At the r2SCAN + SOC level, tetragonal As1 Mn1 Ni5 (P4/mmm) shows a spin-only magnetisation of 0.69 T. According to r2SCAN + SOC, orthorhombic B2 Fe1 Sc1 (Pnma) has a spin-only magnetisation of 0.31 T.